r²SCAN gives a dilute Pb solute in TiFeGe2 in Pbam a dilute heat of solution of Pb of 1.36 eV, a solution enthalpy ΔH_sol of Pb at the solid solubility limit of 1.36 eV and a relaxation volume of the Pb solute of 10.3 Å^3.